{"compound": "N2O3Ti3", "space_group": "Cm, No. 8", "method": "HSE06 hybrid DFT", "clamped-ion dielectric permittivity ε(∞)": 6.68, "RI": 2.58, "birefringence δ": 0.148, "below-bandgap Fresnel reflectance": 0.195, "electronic polarisability [Å³ per formula unit]": 14.3}
{"compound": "AlFe6Ti", "space_group": "P4/mmm, No. 123", "method": "r2SCAN meta-GGA", "magnetization M [μB per atom]": 1.6}
{"compound": "ScHf2Co4Si4", "space_group": "Immm", "method": "r2SCAN meta-GGA", "bulk resistivity times mean free path along the axis where the product is largest [×10⁻¹⁶ Ω m²]": 33.9, "degree of transport spin polarisation [%]": 10}
{"compound": "rock-salt CdTe", "space_group": "Fm-3m", "method": "PBEsol + spin-orbit coupling", "plasma frequency [eV]": 4.2, "⟨v_F²⟩^(1/2) [×10⁶ m/s]": 0.54, "N(EF) for both spins [per eV per atom]": 0.61, "electron-phonon coupling parameter λep": 1.01, "λtr": 2.13, "energy below which phonons contribute 50% of the transport coupling constant λtr [meV]": 5.6}
{"compound": "CaGaRh2Sn", "space_group": "P4/nmm, No. 129", "method": "r2SCAN meta-GGA", "unsigned quadrupole coupling constant (QCC) of Ga [MHz]": 5.84, "highest-frequency Ga NQR line [MHz]": 2.92, "electric field gradient Vzz at Sn [×10²¹ V/m²]": -7.53, "Sn quadrupolar asymmetry parameter ηQ": 0.00}
{"compound": "P4mm PbTiO3(100) on F-43m TiPtGe(110)", "method": "r2SCAN+rVV10", "work of interfacial separation [J m-2]": 1.70, "minimum distance across the interface d_min [Å]": 2.00, "interfacial dipole shift [eV]": -0.98}
{"compound": "Ba5In5O12", "space_group": "P-1", "method": "r2SCAN meta-GGA", "per-atom electron population of the occupied Ba(5p) states": 5.9, "barium 5p band centre (filled states only, Fermi level at zero) [eV]": -13.01, "per-atom electron population of the occupied In(5s) states": 0.7, "indium 5s band centre (filled states only, Fermi level at zero) [eV]": -6.81, "per-atom electron population of the occupied In(5p) states": 0.8, "indium 5p band centre (filled states only, Fermi level at zero) [eV]": -4.77}
{"compound": "CuPd2Ti3", "space_group": "Cmmm, No. 65", "method": "r2SCAN meta-GGA", "density of states at the Fermi level [per eV per atom]": 0.77}
{"compound": "Al3Cs3OSe5", "space_group": "P-1, No. 2", "method": "r2SCAN meta-GGA", "G-modulus [GPa]": 5, "elastic modulus (E) [GPa]": 14}
{"compound": "film of HfMo2 (111) on InSb (111)A", "method": "r2SCAN+rVV10 with HSE06 band edges", "remark": "this method failed a lab check: a barrier's change between two metals on one substrate", "Schottky barrier to the conduction band [eV]": -0.02}
{"compound": "CaSc3Se4", "space_group": "Cmmm, No. 65", "method": "r2SCAN meta-GGA", "bare intraband plasma frequency ħω_p [eV]": 4.39, "minimum unscreened plasma energy over polarizations [eV]": 4.21, "lowest-energy plasmon [eV]": 2.11, "width of the transparent region above the plasmon frequency [eV]": 0.00, "−Re(ε)/Im(ε) at a wavelength of 633 nm": 0.63, "opaque-surface solar absorptance α_sol [%]": 48}
{"compound": "La2MgZn3", "space_group": "P-3m1, No. 164", "method": "r2SCAN meta-GGA", "PDOS(EF) of lanthanum 5d orbitals per eV per atom of La": 1.17, "PDOS(EF) of lanthanum 4f orbitals per eV per atom of La": 0.13, "PDOS(EF) of zinc 3d orbitals per eV per atom of Zn": 0.012}
{"compound": "LaYCo2Ge4", "space_group": "Amm2", "method": "r2SCAN meta-GGA", "C44 [GPa]": 50.5, "C55 [GPa]": 62.2, "C66 [GPa]": 41.5}
{"compound": "Ca3LaPt8", "space_group": "R3m, No. 160", "method": "r2SCAN meta-GGA", "imaginary part of the interband dielectric function at 0.5 eV": 38, "imaginary part of the interband dielectric function at 0.75 eV": 35, "imaginary part of the interband dielectric function at 1 eV": 31, "imaginary part of the interband dielectric function at 1.25 eV": 27, "imaginary part of the interband dielectric function at 1.5 eV": 31, "imaginary part of the interband dielectric function at 2 eV": 20}
{"compound": "MgTiZn6", "space_group": "P4/mmm, No. 123", "system": "magnesium-site calcium, 1 in every 4 substituted", "method": "HSE06 hybrid DFT", "energy of substitution [eV]": 0.5}
{"compound": "AuBa2Pt", "space_group": "Amm2, No. 38", "system": "at p = 6 GPa", "method": "r2SCAN meta-GGA", "remark": "without LO-TO splitting", "maximum zone-center phonon frequency (no LO-TO splitting) [cm⁻¹]": 126}